Computed values

Q: What does r²SCAN give for Ir₄Tm₅Si₁₀ [P4/mbm]?
A: The volume of the unit cell (Z = 2) is 659.3 Å³ and the volume per atom is 17.35 Å³.